Simulation summary

BiZrCl$_{2}$ (P$\bar{1}$)
functional: r²SCAN+rVV10
nearest neighbours (Zr–Cl): 2.54 Å
nearest neighbours (Bi–Zr): 2.98 Å